Q: What does r2SCAN give for Rb3Ac(AsO4)2 (P-3m1)?
A: The nearest neighbours (As–O) is 1.65 Å, the nearest neighbours (Ac–O) is 2.46 Å and the nearest neighbours (Rb–O) is 2.64 Å.